DFT results

When Cu5Hg (space group P-62m) is calculated with r2SCAN meta-GGA, the average volume per atom is 13 Å³/atom. When ScCo2Pt (space group Fmmm) is calculated with r2SCAN meta-GGA, the average volume per atom is 15 Å³/atom.